InAu3Ag4Ba2 (No. 115) by r²SCAN -> ħω_p (intraband, unscreened) 4.07 eV, lowest principal unscreened plasma frequency 3.95 eV, energy of the lowest plasmon mode 7.54 eV, Q_LSP (−ε′/ε″) at 633 nm 1.1, solar absorptance of an opaque sample 33 %, light transmittance τv of a 10 nm layer 42 %
Au2HgF8 (No. 124) by r²SCAN -> rms atomic displacement of mercury per Cartesian direction at 0 K 0.036 Å, rms atomic displacement of gold per Cartesian direction at 0 K 0.036 Å, rms atomic displacement of fluorine per Cartesian direction at 0 K 0.069 Å
Zn2Ir2RuMgY3(031) slab (No. 38), terminated by a half-occupied layer of Zn, with Y beneath by r²SCAN -> workfunction 2.92 eV
BaLi3NaB6O12 (No. 148) by r²SCAN -> energy above the hull (EAH) 0.0 meV atom⁻¹, crystal binding energy relative to isolated atoms 6.10 eV atom⁻¹, density 3.03 g/cm^3
Sr2TiO(PO4)2 (Cc), Al on Ti's site by HSE (remark: further charges may be stable) -> acceptor ionization energy (0/-) 1.40 eV, acceptor level (0/-) below Ec 3.13 eV
K2GeAs2 (No. 72), V_{Ge} defect by r2SCAN+rVV10 with HSE06 band edges -> ZPL position for electron capture by a center of charge +1 1.23 eV, relaxation energy E_rel (electron capture, initial charge +1) 0.43 eV, mean phonon energy Eph for capture of an electron by the +1 charge state 18 meV, Huang–Rhys factor (lower bound) for electron capture in the +1 charge state 23.6, classical barrier for nonradiative electron capture in the +1 charge state 0.37 eV, luminescence band maximum for radiative capture of an electron by the defect with charge +1 0.80 eV
BiCrO3 (No. 221) by WC (remark: not the ground state) -> net spin moment 0.58 Bohr magnetons per atom; vs measured: BiCrO3 (C2/c): saturation moment per atom = 0.01 μB (in a saturating field, approximate weak net moment of antiferromagnet, below 120 K)
C17H21N (No. 2) by r2SCAN+rVV10 -> C 2p orbital occupancy per atom 2.9, occupied C 2p band center relative to the valence band maximum -5.06 eV, H 1s orbital occupancy per atom 0.7, occupied H 1s band center relative to the valence band maximum -5.61 eV, N 2p orbital occupancy per atom 3.4, occupied N 2p band center relative to the valence band maximum -3.77 eV
Gd2SrO4 (No. 62) by r²SCAN -> Curie-Weiss temperature θCW -20 K; vs measured: Curie-Weiss temperature = -6 K (orthorhombic)
ZrNa2Se3 (No. 12), conduction electrons by HSE06 with spin–orbit coupling -> Seebeck coefficient at 600 K and a carrier concentration of 1e+18 cm⁻³ -657 μV/K, Seebeck coefficient at 600 K and a carrier concentration of 1e+19 cm⁻³ -461 μV/K, Seebeck coefficient at 600 K and a carrier concentration of 1e+20 cm⁻³ -276 μV/K, Seebeck coefficient at 600 K and a carrier concentration of 1e+21 cm⁻³ -123 μV/K
γ-N by CHGNet 0.3.0+D3(BJ) (machine-learned potential) -> V/N 20.1 A^3/atom
WY6O12 (No. 148), biaxially strained by +1.5% in the (11-20) plane by r²SCAN -> lowest ω_opt(Γ) (< 0 if imaginary) 106.9 cm⁻¹, ⟨ε∞⟩ 4.189, long-wavelength index of refraction (isotropic average) 2.047
AuNiCaSi2 (No. 119) by r²SCAN -> Ni 3d orbital occupancy per atom 9.0, barycentre of the filled part of the Ni 3d band referenced to the Fermi energy -1.85 eV, Au 5d orbital occupancy per atom 9.6, barycentre of the filled part of the Au 5d band referenced to the Fermi energy -6.05 eV, Si 3p orbital occupancy per atom 3.4, barycentre of the filled part of the Si 3p band referenced to the Fermi energy -3.64 eV
ScN(100) [Fm-3m]/WSe2(0001) [P63/mmc] by r2SCAN+rVV10 -> work of separation W_sep 0.467 J m-2, shortest distance across the interface 3.13 Å, interface dipole Δ -0.169 eV
LaMg2Al (Cmcm) by r²SCAN -> formation enthalpy -0.24 eV atom⁻¹
CaH2F4 (No. 70), absolute temperature 300 K by r²SCAN -> 100 × F_cubic/F_harmonic at classical thermal displacements 24, Wigner coherence term as a percentage of total κL 25
wolframite WNiO4, Se_{O} defect (next to 1 Ni and 2 W), 1 in every 16 substituted by r2SCAN+rVV10 (remark: not the ground state) -> total magnetic moment per cell 8 μ_B, maximum local spin moment 1.690 μ_B
ordered GaSb0.25As0.75 (No. 215), C_{As} defect by HSE -> acceptor ionization energy (0/-) 0.03 eV, acceptor level (0/-) below Ec 0.81 eV
In2SrO4 (No. 62), N_{O} defect, Wyckoff 4c, x = 0.29, y = 0.25, z = 0.83 by r2SCAN with HSE06 band edges -> acceptor ionization energy (0/-) 1.93 eV, acceptor level (0/-) below Ec 1.54 eV
LuNa9Si4S12 (No. 5) by r²SCAN -> electron density-of-states effective mass 3.3 m₀, 300 K effective density of conduction-band states NC 1.5e+20 cm⁻³, energy difference between the first and second conduction bands 0.11 eV, hole effective mass 4.1 m₀, effective hole mass for density of states calculations 5.6 m₀, 300 K effective density of valence-band states NV 3.3e+20 cm⁻³
Cr3AgO8 (No. 12), absolute temperature 600 K by r2SCAN+U -> phonon frequency below which 50% of the heat is carried for a grain size of 100 nm 86 cm⁻¹, phonon frequency below which 90% of the heat is carried for a grain size of 100 nm 345 cm⁻¹
largely disordered Sr3Cd/amorphous Al2O3 interface by r²SCAN (remark: a learned potential made the glass; this method failed its lab check) -> gate electrode EWF 3.005 eV
MoTiBa2O6 (No. 139) by r2SCAN+U -> closest Ti–O contact distance 1.97 Å, closest Mo–O contact distance 2.02 Å, closest Ba–O contact distance 2.84 Å
ScAsS(102) slab (No. 62), As-terminated, with S beneath by r²SCAN -> mean tensile surface stress (τ11 + τ22)/2 1.2 N/m
Ag4Ba2GeSb3 (No. 115) by r2SCAN+rVV10 -> ħω_p (intraband, unscreened) 2.71 eV, lowest principal unscreened plasma frequency 2.13 eV, energy of the lowest plasmon mode 11.51 eV, solar absorptance of an opaque sample 51 %, light transmittance τv of a 10 nm layer 39 %, width of the hyperbolic region 0.00 eV
Al3AuZr3 (No. 63) by r²SCAN -> ħω_p (intraband, unscreened) 3.34 eV, lowest principal unscreened plasma frequency 2.29 eV, energy of the lowest plasmon mode 16.03 eV, solar absorptance of an opaque sample 46 %, light transmittance τv of a 10 nm layer 31 %, width of the hyperbolic region 0.00 eV
TlLi2NaCl6 (No. 146) by r2SCAN shifted to the HSE06 gap -> direct absorption onset at α = 1 μm⁻¹ 3.60 eV, calculated excess of the optical onset over the energy gap 0.05 eV, direct absorption onset at α = 10 μm⁻¹ 3.83 eV, direct-transition absorption coefficient α(589 nm) 0.00 per μm, photovoltaic efficiency limit of a 0.5 μm film from direct optical transitions 0.9 %
Ga2Ni2RuCuV2 (No. 21) by r²SCAN -> lowest ω_opt(Γ) (< 0 if imaginary) 77.20 cm⁻¹
KAlSi3O8 (P-1) by r²SCAN -> mean sound velocity (Debye average) 3.70 km/s, fastest elastic wave speed in any crystal direction 8.57 km/s, slowest speed of sound in any crystal direction 2.48 km/s, acoustic impedance Z (polycrystal) 16.4 MRayl, minimum lattice thermal conductivity at room temperature (Cahill model) 1.09 W/(m·K)
SnIn2CuBa (No. 107) by r²SCAN -> plasma frequency along the a axis 5.0 eV, Drude plasma energy ħω_p in the c direction 3.2 eV
Mn2RbCsBr6 (No. 15) by r2SCAN+U+rVV10 -> energy above the hull (EAH) 101 meV atom⁻¹, density 3.52 g/cm^3
NbZr4N5 (No. 87) by r2SCAN with the coupling to phonons -> Sommerfeld constant γ from r2SCAN 13.23 mJ/(mol K²)